Simulation summary

ferroelectric lithium metatantalate, Rh-on-Li substitution (RhLi), 1 of 8 replaced by HSE06 (remark: doubtful: it includes the strain energy of another functional's geometry) -> substitutional energy 4.82 eV
AlGe2Sb (I-42d), (001) plane strained biaxially by +0.8% by HISS -> V/N 26.3 Å³/atom
GaYTe3 (Ama2) by r2SCAN + SOC (remark: The undoped crystal's own electrons and holes change the coefficient by 10 μV/K or more up to 10¹⁸ per cm³ at 600 K and up to 10¹⁹ at 900 K, and the second set's often at heavier doping and lower temperature too. Those values hang on the gap, and on giving electrons and holes the same relaxation time. r2SCAN usually makes a gap too narrow. HSE06 gives these bands a gap of 0.84 eV) -> conductivity-to-relaxation-time ratio (undoped, c direction, 300 K) 4.3e-05 ×10¹⁸ per Ω m s, conductivity-to-relaxation-time ratio (undoped, c direction, 600 K) 0.017 ×10¹⁸ per Ω m s, conductivity-to-relaxation-time ratio (undoped, c direction, 900 K) 0.17 ×10¹⁸ per Ω m s
CaCoS2O8 (C2/m) by HSE06 -> computed min. direct gap 5.03 eV
hexagonal digallium trisulfide (P61), vacant Ga site (VGa), 6a site, fractional coordinates 0.01, 0.33, 0, growth limit where the defect forms most readily by r2SCAN with HSE06 band edges (remark: further charges may be stable) -> defect formation energy ΔHD,q (q = +3, EF = EV) 1.01 eV, defect formation energy ΔHD,q (q = +2, EF = EV) 0.86 eV, defect formation energy ΔHD,q (q = +1, EF = EV) 1.46 eV, defect formation energy ΔHD,q (q = 0, EF = EV) 2.20 eV, defect formation energy ΔHD,q (q = -1, EF = EV) 2.90 eV, defect formation energy ΔHD,q (q = -2, EF = EV) 4.68 eV
Sn4InAg15 (P4/mmm) by r2SCAN -> 4d-projected local density of states at the Fermi level per eV per silver atom 0.054, 5s-projected local density of states at the Fermi level per eV per indium atom 0.12, 5p-projected local density of states at the Fermi level per eV per indium atom 0.55, 5s-projected local density of states at the Fermi level per eV per tin atom 0.095, 5p-projected local density of states at the Fermi level per eV per tin atom 0.64
In2AgAsSe2 (I-4m2) by r2SCAN+rVV10 -> elastic shear modulus 16 GPa, Young's modulus E 44 GPa
lanthanum cobalt phosphide oxide (P4/nmm) by r2SCAN -> distance between the nearest cobalt and phosphorus atoms 2.22 Å, distance between the nearest lanthanum and oxygen atoms 2.35 Å
Al3Mn2 (I4/mmm) by r2SCAN -> net magnetic moment μ 0.00 μB per atom
P4/mmm TiAl(101)/R-3m GeSb2Te4(0001) junction by r2SCAN+rVV10 -> minimum distance across the interface d_min 2.69 Å
UP2S7 (Fddd) by r2SCAN+rVV10 shifted to the HSE06 gap -> refractive index na at 589 nm 2.28, RI at 589 nm (along b) 2.31, RI at 589 nm (along c) 2.39
beta-mercury(II) sulfide (F-43m) by r2SCAN+rVV10 -> 1D u_rms(Hg) at 0 K 0.051 Å, 1D u_rms(S) at 0 K 0.055 Å
PuLiRb2Br5 (Cmc21) by r2SCAN+U -> average Rb Bader charge 0.85 e, average Li Bader charge 0.90 e, average Pu Bader charge 1.50 e, average Br Bader charge -0.82 e
Ni4HfSc3 (I4/mmm) by r2SCAN -> B0 126 GPa
In4GeO4 (Cmc21) by r2SCAN0 -> computed VBM–CBM gap 2.53 eV
ordered Cd0.4Hg0.4Zn0.2Se (I-4m2), uniaxial strain ε = -1% along [001] by Stillinger-Weber (force field) -> total energy per atom referenced to zero strain 0.449 meV atom⁻¹, σ (uniaxial, tension positive) -0.533 GPa
InGeSbS (P3m1) by PBEsol+D3(BJ) -> CBM effective mass 0.25 m_0
Rh2BaF12 (P-1) by r2SCAN+rVV10 -> elastic shear modulus 16.7 GPa, Young's modulus E 42.1 GPa, transverse contraction ratio 0.26, mass per unit volume 4.74 g cm⁻³, hydrostatic bulk modulus 28.6 GPa, universal elastic anisotropy index 0.70
3R-moly disulfide by rev-vdW-DF2 -> lowest zone-center optical phonon frequency (negative if imaginary) 281.1 cm-1
Si0.82Ta0.18O1.134N0.638 glass by HSE06 (remark: a learned potential made the glass) -> computed electronic band gap taking tail states into account 3.120 eV
triiron silicide (Fm-3m), uniaxial strain ε = -2.4% along [001] by r2SCAN -> mass per unit volume 7.305 g cm⁻³, average nearest-neighbor distance 2.436 Å, minimum distance from Si to its nearest neighbors 2.436 Å, longest Si–neighbour distance in the first coordination sphere 2.436 Å, mean transverse strain ε_trans 1.184 % [lab value: unstrained Fe3Si (D0_3, Fm-3m): density 7.25 g/cm³ (from lattice parameters)]
Ga2Ag4La3 (C2/m) by r2SCAN -> 5d-projected local density of states at the Fermi level per eV per lanthanum atom 1.01, 4f-projected local density of states at the Fermi level per eV per lanthanum atom 0.15, 4d-projected local density of states at the Fermi level per eV per silver atom 0.075, 4s-projected local density of states at the Fermi level per eV per gallium atom 0.032, 4p-projected local density of states at the Fermi level per eV per gallium atom 1.30
manganese ditelluride(101) surface (Pnnm), slab: large by r2SCAN -> E_ads(H) from r2SCAN 0.71 eV, E_ads(N) from r2SCAN 2.39 eV, E_ads(H) − E_ads(N) (r2SCAN) -1.683 eV
TiTe2/1L InSe contact by r2SCAN+rVV10 with HSE06 band edges (remark: this method failed a lab check: a barrier's change between two contacts, against spectra) -> ΦBn 0.896 eV, ΦBp 1.516 eV
TiC/3C-SiC(110) Schottky junction by r2SCAN with HSE06 band edges (remark: this method failed its lab check) -> ΦBn 0.87 eV, ΦBp 1.35 eV
ZrSiO4 (I41/amd), on the r2SCAN structure by AFQMC, under hydrostatic pressure (remark: in a supercell of 12 atoms, carried to the infinite crystal by the RPA) -> B0 232 GPa [lab value: bulk modulus 227.9 GPa (zircon, single crystal, 298 K, adiabatic, nonmetamict)]
RuBi2Ba3O9 (P-1) by r2SCAN -> distance between the nearest ruthenium and oxygen atoms 1.95 Å, distance between the nearest bismuth and oxygen atoms 2.09 Å, distance between the nearest barium and oxygen atoms 2.73 Å
InScF4 (C2/c), conduction electrons by r2SCAN + SOC -> thermoelectric power at 600 K and a carrier density of 1e+18 cm⁻³ -732 uV/K, thermoelectric power at 600 K and a carrier density of 1e+19 cm⁻³ -534 uV/K, thermoelectric power at 600 K and a carrier density of 1e+20 cm⁻³ -336 uV/K, thermoelectric power at 600 K and a carrier density of 1e+21 cm⁻³ -153 uV/K
Sn7Rh2Sr3 (Cmmm) by r2SCAN -> mass per unit volume 6.77 g cm⁻³, formation energy with respect to competing phases 39 meV atom⁻¹, crystal binding energy relative to isolated atoms 3.85 eV atom⁻¹, N(EF) 0.51 per eV per atom
Co2Te2ClBr (Pmm2), sheet, 1 layer by r2SCAN+rVV10 -> energy of cleavage 0.32 J m-2
HgPbTl2Cl6 (R3) by r2SCAN+rVV10 shifted to the HSE06 gap -> threshold energy for direct absorption of 1 per micrometer 3.39 eV, computed onset–gap separation (E_onset − E_gap) 0.63 eV, threshold energy for direct absorption of 10 per micrometer 3.39 eV, 589 nm absorption coefficient due to k-conserving transitions 0.00 per μm, η_max of an ideal 0.5 μm thick solar cell (direct transitions only) 1.4 %
Cu2Ti3VP6O24 (P1) by r2SCAN+U -> elastic shear modulus 50 GPa